{"compound": "Cl15NPa6", "space_group": "Im-3m, No. 229", "method": "r²SCAN+rVV10", "shortest Pa–N bond length [Å]": 2.45, "shortest Pa–Cl bond length [Å]": 2.71}
{"compound": "HgRb2S4Ti", "space_group": "Fddd, No. 70", "method": "r²SCAN+rVV10", "magnitude of e²qQ/h at the Ti site [MHz]": 8.33, "highest NQR transition frequency for Ti [MHz]": 1.74, "S-site V_zz [×10²¹ V/m²]": 9.22, "electric field gradient asymmetry η at the sulfur nucleus": 0.22, "magnitude of e²qQ/h at the S site [MHz]": 15.5, "highest NQR transition frequency for S [MHz]": 7.80}
{"compound": "Cs4F12Mn2Pd", "space_group": "I41/amd, No. 141", "system": "calculated at 300 K", "method": "r²SCAN+U", "lattice contribution to the thermal conductivity along a within one grain of size 100 nm [W m⁻¹ K⁻¹]": 0.73, "intragrain lattice thermal conductivity along b for a grain size of 100 nm [W m⁻¹ K⁻¹]": 0.73, "single-grain lattice thermal conductivity κ_l (c axis, 100 nm grain) [W m⁻¹ K⁻¹]": 0.49}
{"compound": "HfNbZn4", "space_group": "F-43m, No. 216", "method": "r2SCAN", "logarithmic volume derivative of the magnetic moment": 1.23, "B [GPa]": 135}
{"compound": "LiNiPa2S5", "space_group": "Cmc21, No. 36", "method": "r2SCAN", "mean Bader basin volume V_Bader of Li [Å3]": 3.6, "mean Bader basin volume V_Bader of Ni [Å3]": 12.0, "mean Bader basin volume V_Bader of Pa [Å3]": 18.8, "mean Bader basin volume V_Bader of S [Å3]": 22.5}
{"compound": "Cu3Ni", "space_group": "Fm-3m, No. 225", "method": "r2SCAN", "DOS within ~0.2 eV of E_F [states/eV per atom]": 0.389, "average electron speed at the Fermi level [10⁵ m/s]": 6.144}
{"compound": "BiCa2O6Ta", "space_group": "Cmc21, No. 36", "system": "calculated at 300 K", "method": "r2SCAN", "heat-carrier mean free path (median) [nm]": 5.6, "median group velocity of heat-carrying phonons [km s⁻¹]": 2.1, "median relaxation time of heat-carrying phonons [ps]": 2.2}
{"compound": "Ge2Hf2NbTa", "space_group": "Immm, No. 71", "method": "r2SCAN", "remark": "without LO-TO splitting", "highest phonon wavenumber at q = 0 (without LO–TO splitting) [cm^-1]": 281}
{"compound": "AlMoO4", "space_group": "Cmmm, No. 65", "method": "r2SCAN", "T_MF [K]": 419, "Curie-Weiss temperature θ_CW [K]": -331}
{"compound": "Al(100)/BaGeO3(001)", "method": "r²SCAN+rVV10", "closest atomic contact across the interface [Å]": 1.86, "interface dipole [eV]": 2.58}
{"compound": "Ag4SiO4", "space_group": "P42/n", "system": "interstitial H", "method": "r²SCAN with HSE06 band edges", "transition level ε(0/+1) measured from the VBM [eV]": 1.56, "transition level ε(0/+1) measured down from the CBM [eV]": 0.29, "transition level ε(-1/0) measured from the VBM [eV]": 1.76, "transition level ε(-1/0) measured down from the CBM [eV]": 0.08}
{"compound": "As4Cu3La2Ni", "space_group": "P-4m2, No. 115", "method": "r2SCAN", "La-site V_zz [×10²¹ V/m²]": -1.01, "electric field gradient asymmetry η at the lanthanum nucleus": 0.46, "magnitude of e²qQ/h at the La site [MHz]": 5.03, "highest NQR transition frequency for La [MHz]": 1.05, "Ni-site V_zz [×10²¹ V/m²]": 0.66, "electric field gradient asymmetry η at the nickel nucleus": 0.00}
{"compound": "Pt3RhSi4Y2", "space_group": "P-4m2, No. 115", "method": "r2SCAN", "bulk modulus K [GPa]": 172}
{"compound": "Y2B6O10(OH)4·H2O", "space_group": "C2/c", "method": "r²SCAN+rVV10", "computed band gap [eV]": 6.50}
{"compound": "Bi2MgO6Sn", "space_group": "R3, No. 146", "method": "r2SCAN", "remark": "without LO-TO splitting", "highest phonon wavenumber at q = 0 (without LO–TO splitting) [cm^-1]": 656}
{"compound": "FeGa2Ir4Mg (1 0 0) surface", "space_group": "P4/mmm, No. 123", "system": "FeIr2Ga-terminated, with MgIr2Ga beneath and, on the other side, MgIr2Ga-terminated, with FeIr2Ga beneath", "method": "r2SCAN", "mean surface energy γ [J/m2]": 2.10, "average tensile surface stress (τ_11 + τ_22)/2 [N/m]": 3.9}